Cs2HfF6 in P-3m1, trigonal | DFT-r2SCAN | energy above the convex hull 0.0 meV per atom | cohesive energy Ec 5.16 eV/atom | mass per unit volume 5.28 g cm⁻³ | SOC-corrected formation energy -3.717 eV/atom
P63mc CdS(11-20) on I-42d CuGaS2(101) | r²SCAN+rVV10 | ideal work of separation 0.605 J/m2 | shortest nearest-neighbour distance across the interface 2.34 angstrom | interface dipole Δ -0.312 eV
Sr2La2MgTi3O12 in P1, triclinic, hole transport | r²SCAN + spin-orbit coupling | thermopower S with 1e+18 carriers/cm³ at 900 K 820 μV/K | thermopower S with 1e+19 carriers/cm³ at 900 K 621 μV/K | thermopower S with 1e+20 carriers/cm³ at 900 K 424 μV/K | thermopower S with 1e+21 carriers/cm³ at 900 K 232 μV/K
GaAl2BN4 in Pm, monoclinic | DFT-HSE06 | lowest zone-centre optic mode frequency (negative when imaginary) 198.8 cm⁻¹
Y4GaSi3 in Pmm2, orthorhombic | DFT-r2SCAN | Drude plasma energy ħΩ_p 3.29 eV | Fermi velocity vF (rms) 4.34 ×10⁵ m/s | product of electrical resistivity ρ and carrier mean free path λ 21.0 ×10⁻¹⁶ Ω m² | minimum plasma frequency 1.74 eV | ωp,max 4.88 eV | product of bulk resistivity and mean free path (ρ0λ) along the optimal axis 9.62 ×10⁻¹⁶ Ω m²
NaBi2PaS6 in R3, rhombohedral | r²SCAN+rVV10 shifted to the HSE06 gap | n(E ⊥ c) at 589 nm 3.17 | refractive index nc at 589 nm 3.12
Hf10NiSnSb4 in I422, tetragonal | DFT-r2SCAN | electronic DOS at the Fermi energy 0.61 per eV per atom
PuMg2 in Fd-3m, cubic | DFT-PBEsol | lowest zone-centre optic mode frequency (negative when imaginary) 58.29 cm⁻¹
BaMg4Ag4 in I4/m, tetragonal | DFT-r2SCAN | electric field gradient (EFG) Vzz at barium nuclei 7.73 ×10²¹ V/m² | Ba-site field-gradient asymmetry parameter 0.00 | absolute value of the nuclear quadrupole coupling constant of barium 44.1 MHz | frequency of the uppermost Ba NQR line 22.1 MHz | electric field gradient (EFG) Vzz at magnesium nuclei 1.09 ×10²¹ V/m² | Mg-site field-gradient asymmetry parameter 0.13
ScPt3(110) deposited on LaPb3(110) | r²SCAN+rVV10 | ideal work of separation 3.02 J/m2 | shortest nearest-neighbour distance across the interface 2.69 angstrom | ΔΦ (ScPt3 relative to LaPb3) 1.49 eV
LaZnPN in R3m, rhombohedral | MACE-MPA-0 (machine-learned potential) (remark: doubtful: it relaxed to a cell whose proportions differ from the given one's by over 8%) | lowest zone-centre optic mode frequency (negative when imaginary) 68.68 cm⁻¹
SmSnF7 in P21/c, monoclinic | DFT-r2SCAN | rms displacement u_rms of Sm along [100] at T = 298 K 0.072 angstrom | Sm rms displacement from equilibrium along b, ⟨u_b²⟩^(1/2), at 298 K 0.077 angstrom | root mean square atomic displacement (Sm, ∥ c, 298 K) 0.076 angstrom | rms displacement u_rms of Sn along [100] at T = 298 K 0.077 angstrom | Sn rms displacement from equilibrium along b, ⟨u_b²⟩^(1/2), at 298 K 0.078 angstrom | root mean square atomic displacement (Sn, ∥ c, 298 K) 0.073 angstrom
NaFeGaH6 in P312, trigonal | DFT-r2SCAN | computed direct gap Eg^dir 1.71 eV
V4Sn2CN in P-3m1, trigonal | r²SCAN + spin-orbit coupling | magnetocrystalline anisotropy energy per unit volume 0.31 MJ/m³ | magneto-crystalline anisotropy energy E_MCA 0.052 meV per magnetic atom
Y0.5Bi0.5Al0.5Lu0.5O3/AgNbO3 on Y0.5Bi0.5Al0.5Lu0.5O3(001) | a dielectric-dependent hybrid + spin-orbit coupling | hole barrier from Y0.5Bi0.5Al0.5Lu0.5O3 into AgNbO3 0.206 eV | computed band gap Eg of Y0.5Bi0.5Al0.5Lu0.5O3 3.995 eV | computed band gap Eg of AgNbO3 2.268 eV
Ba2Cr3As2O2 in I4/mmm, tetragonal | DFT-r2SCAN | formation energy per atom -1.51 eV/atom
Fm-3m SrF2(111) on P-3m1 BaMg2Bi2(0001) | r²SCAN+rVV10 | ideal work of separation 0.693 J/m2 | shortest nearest-neighbour distance across the interface 1.96 angstrom | interface dipole Δ -1.07 eV
In12Sn3Sb in P4/mmm, tetragonal | DFT-r2SCAN | spectral reflectance R(λ) at 450 nm 85 % | spectral reflectance R(λ) at 550 nm 85 % | spectral reflectance R(λ) at 633 nm 84 % | spectral reflectance R(λ) at 650 nm 84 %
MgCr3(SO4)6(0001) surface in R3, rhombohedral, terminated by 3 O, with 3 O and 3 S beneath | DFT-r2SCAN | electron work function 8.96 eV
BaMgCu in I4/mmm | DFT-r2SCAN | average Ba Bader charge 0.95 e | average Mg Bader charge 1.17 e | average Cu Bader charge -2.12 e
LaPt2PdSi2 in C2/m, monoclinic, Au incorporated on the Pt sublattice, sublattice concentration 1/8 | DFT-PBEsol | DOS near EF (about ±0.4 eV) 0.500 states/eV per atom
CuAg6Zn5 in Immm, orthorhombic | DFT-r2SCAN | copper 3d occupation number per atom 9.8 | DOS-weighted average of E − EF over occupied Cu 3d states -2.66 eV | silver 4d occupation number per atom 9.9 | DOS-weighted average of E − EF over occupied Ag 4d states -5.36 eV | zinc 3d occupation number per atom 10 | DOS-weighted average of E − EF over occupied Zn 3d states -7.81 eV
NaSr2UF8 in I4/mmm, tetragonal | r²SCAN+U shifted to the HSE06 gap | long-wavelength refractive index 1.51 | ε∞ 2.28 | index of refraction n for 589 nm light 1.53 | birefringence in the long-wavelength limit 0.004 | optical birefringence at 589 nm 0.004 | direct absorption edge (α = 1 μm⁻¹) 3.38 eV
KAsBrF3 in P-1, triclinic | r²SCAN shifted to the HSE06 gap | direct absorption edge (α = 1 μm⁻¹) 5.21 eV | computed E_onset − Eg 0.10 eV | direct absorption edge (α = 10 μm⁻¹) 5.30 eV | direct-transition absorption coefficient α(589 nm) 0.00 per μm | ideal solar conversion efficiency of a 0.5 micron thick PV cell without phonon-assisted absorption 0.0 %